| crystal | symmetry | method | result |
|---|---|---|---|
| Zn3Al2 | R-3m | DFT (r2SCAN) | imaginary dielectric function ε2 (interband only) at 3 eV 11; imaginary dielectric function ε2 (interband only) at 5 eV 1.7 |
| L21 Co2MnGe | - | DFT (r2SCAN) | imaginary dielectric function ε2 (interband only) at 0.5 eV 23; imaginary dielectric function ε2 (interband only) at 0.75 eV 11; imaginary dielectric function ε2 (interband only) at 1 eV 9.6; imaginary dielectric function ε2 (interband only) at 1.25 eV 8.2; imaginary dielectric function ε2 (interband only) at 1.5 eV 7.7 |
| La2RuZn16 | R3m | DFT (r2SCAN) | imaginary dielectric function ε2 (interband only) at 3 eV 13; imaginary dielectric function ε2 (interband only) at 5 eV 8.8 |
| Ba2RhGa | #160 | r2SCAN+rVV10 | imaginary dielectric function ε2 (interband only) at 3 eV 8.8; imaginary dielectric function ε2 (interband only) at 5 eV 1.8 |